formula; symmetry; functional; result
intermetallic VWRh6; No. 123; HSE06; "unit cell volume 108.4 Å³; number of formula units Z 1; volume per atom 13.55 Å³"
tricalcium tungstate; No. 146; r²SCAN; "unit cell volume (hexagonal axes) 399.0 Å³; number of formula units Z 3"
CrMoN2 (chromium molybdenum nitride); No. 25; r²SCAN+rVV10; unit cell volume (Z = 1) 36.24 Å³
aluminum; No. 166; PET-OMAD-S (machine-learned potential); unit cell volume (hexagonal axes, 9 atoms) 146.3 Å³
Lu2Cu(SO4)2(TeO3)2; P-1; r²SCAN; unit cell volume (21 atoms) 295.1 Å³
intermetallic ScHfAu4; No. 123; PBEsol; unit cell volume (Z = 1) 107.3 Å³
corundum-type In2O3; R-3c; MACE-MPA-0 (machine-learned potential); unit cell volume (hexagonal axes, 30 atoms) 397.1 Å³
ordered In0.5Al0.5P0.75Sb0.25; No. 8; PET-MAD-S 1.6 (machine-learned potential); "unit cell volume 399.2 Å³; number of atoms in the cell 16; volume per atom 24.95 Å³"
NaTi7N8 (sodium titanium nitride); No. 225; r²SCAN; "unit cell volume 615.0 Å³; number of atoms in the cell 64"
Sr3SSe2; No. 71; LDA; "unit cell volume 332.2 Å³; number of atoms in the cell 12"
CsPd2O3; R-3m; HSE06; "unit cell volume (hexagonal axes) 669.2 Å³; number of atoms in the cell 36; volume per atom 18.59 Å³"
InB3As4; No. 115; PBEsol; "unit cell volume 132.2 Å³; number of formula units Z 1"
LaGaB2O6; R-3; SevenNet-0 (machine-learned potential); "unit cell volume (hexagonal axes) 336.9 Å³; number of formula units Z 3"
Bi6WO12 (bismuth tungsten oxide); No. 148; r²SCAN; unit cell volume (hexagonal axes, 57 atoms) 883.5 Å³
CePmN2 (cerium promethium nitride); No. 166; r²SCAN; "unit cell volume (hexagonal axes) 394.8 Å³; number of formula units Z 6"
Sr2PVO6; No. 123; PBEsol; unit cell volume (10 atoms) 107.9 Å³
Na3CuGeS4; No. 5; rev-vdW-DF2; "unit cell volume 404.5 Å³; number of atoms in the cell 18; volume per atom 22.47 Å³"
intermetallic In3RhGa2; No. 71; HSE06; unit cell volume (Z = 2) 241.8 Å³
intermetallic TaW7; No. 229; r²SCAN; "unit cell volume 257.4 Å³; number of atoms in the cell 16"
zinc-blende AlAs; F-43m; r²SCAN+D4; "unit cell volume 181.1 Å³; number of formula units Z 4; volume per atom 22.64 Å³"
La4Ga2Ge5 (lanthanum gallium germanide); No. 10; r²SCAN; unit cell volume (Z = 1) 269.4 Å³
Mg2HgZn3O6 (magnesium mercury zinc oxide); No. 156; PBEsol; "unit cell volume 150.6 Å³; number of formula units Z 1"
TiSnZrS3Se3; No. 146; SevenNet-l3i5+D3(BJ) (machine-learned potential); "unit cell volume (hexagonal axes) 605.7 Å³; number of formula units Z 3"
vanadia; No. 129; r²SCAN; "unit cell volume 179.5 Å³; number of atoms in the cell 14; volume per atom 12.82 Å³"